DFT results

La3SnTe2 in Immm | r²SCAN+rVV10 | resistivity × MFP, worst axis: 33.3 ×10⁻¹⁶ Ω m²
ScB12C2 in Imma | r2SCAN | plasma energy: 1.68 eV | v_F,rms: 3.57 ×10⁵ m/s | interconnect figure of merit ρλ: 65.2 ×10⁻¹⁶ Ω m² | lowest Drude plasma frequency: 1.52 eV | plasma frequency along the direction where it is highest: 1.90 eV | ρλ along the most favorable axis: 55.7 ×10⁻¹⁶ Ω m²
BiCuSnS4 in Imma | r2SCAN | orbital-resolved DOS at E_F for Bi 6s (eV⁻¹ per Bi atom): 0.023 | orbital-resolved DOS at E_F for Bi 6p (eV⁻¹ per Bi atom): 0.001 | orbital-resolved DOS at E_F for Cu 3d (eV⁻¹ per Cu atom): 0.043 | orbital-resolved DOS at E_F for Sn 5s (eV⁻¹ per Sn atom): 0.007 | orbital-resolved DOS at E_F for Sn 5p (eV⁻¹ per Sn atom): 0.001 | orbital-resolved DOS at E_F for S 3p (eV⁻¹ per S atom): 0.035
ordered MgBr0.5I1.5 in Pm | LDA | lowest optical phonon frequency at Γ (imaginary shown as negative): 64.36 cm^-1 | ε_∞ (isotropic average): 4.343 | static refractive index n(0) averaged over directions: 2.084
Sc4C2P in Cmcm | r2SCAN | single-crystal elastic constant C11: 264 GPa | single-crystal elastic constant C12: 68.9 GPa | single-crystal elastic constant C13: 65.5 GPa | single-crystal elastic constant C22: 210 GPa | single-crystal elastic constant C23: 85.7 GPa | single-crystal elastic constant C33: 221 GPa
BaTi2O5 in C2/m, holes | r²SCAN + spin-orbit coupling | peak thermoelectric power factor per relaxation time at 300 K: 5.5 ×10¹⁰ W/(m K² s) | peak thermoelectric power factor per relaxation time at 600 K: 8.5 ×10¹⁰ W/(m K² s) | peak thermoelectric power factor per relaxation time at 900 K: 12 ×10¹⁰ W/(m K² s)
SmRh4B4 in P42/nmc | r2SCAN | phonon contribution to the Helmholtz free energy (T = 50 K): 53 meV atom⁻¹ | phonon contribution to the Helmholtz free energy (T = 100 K): 51 meV atom⁻¹ | phonon contribution to the Helmholtz free energy (T = 200 K): 38 meV atom⁻¹ | phonon contribution to the Helmholtz free energy (T = 298 K): 17 meV atom⁻¹ | phonon contribution to the Helmholtz free energy (T = 600 K): -87 meV atom⁻¹ | phonon contribution to the Helmholtz free energy (T = 1000 K): -281 meV atom⁻¹
Al2Si2O7 in P-1, temperature: 300 | HSE06 | κ_L along the highest-κ_L direction (BTE, HSE06, 300 K): 27.24 W/m·K | Tr(κ_L)/3 of the isotope-pure crystal at 300 K from the phonon Boltzmann equation with HSE06: 24.99 W/m·K | relative contribution of four-phonon processes to the scattering of heat-carrying modes at 300 K, from the Boltzmann transport equation with HSE06: 7.6 % | HSE06 BTE mean free path Λ_50 at 50% thermal conductivity accumulation at 300 K: 116.7 nm | HSE06 lattice thermal conductivity in the a direction at 300 K from the phonon BTE: 26.35 W/m·K | lattice thermal conductivity along the b axis at 300 K from the Boltzmann transport equation with HSE06: 22.65 W/m·K
Ta4FeCo in I422 | EAM (force field) | atomic volume: 16 A^3/atom
NbCoCuAl in F-43m | r²SCAN + spin-orbit coupling | magnetocrystalline anisotropy K: -0.35 MJ/m³ | MCA energy: -0.12 meV per magnetic atom
Mg3IrPd2In3 in P-62m | r2SCAN | G-modulus: 31.7 GPa | modulus of elasticity: 85.3 GPa | ν: 0.35 | theoretical density: 8.21 g/cc | bulk modulus under hydrostatic loading: 84.0 GPa | universal anisotropic index: 0.98
PtPTe in Pbcn | r²SCAN + spin-orbit coupling | spin-orbit-induced spin splitting in the valence band: 0.00 meV | valence-band spin-splitting strength α_v: 0.00 eV Å | spin-splitting energy ΔE (CB): 0.00 meV | spin-splitting strength α in the conduction band: 0.00 eV Å
Y2RuGe in Amm2 | r2SCAN | optical absorption per unit volume of a small spherical particle in water between 400 and 700 nm: 16 μm²/μm³ | optical absorption per unit volume of a small spherical particle in water between 700 and 1350 nm: 4.6 μm²/μm³
CaAgSeBr in R-3m | LDA (VWN) | calculated minimum direct band gap: 1.419 eV
InSbS3 in Pnma, (001) surface | r²SCAN+rVV10 | surface energy per unit area: 0.2 J/m^2
galaxite (MnAl2O4) | r²SCAN+U | electric field gradient asymmetry η at the oxygen nucleus: 0.00 | magnitude of the O quadrupole coupling constant: 0.691 MHz | highest pure quadrupole resonance frequency of oxygen: 0.207 MHz